Computed values

cubic cesium manganese trifluoride (#221), at 300 K by r²SCAN+U => median heat-carrier MFP 10 nm, median group velocity of heat-carrying phonons 2.3 km/s, median lifetime of heat-carrying phonons 4.8 ps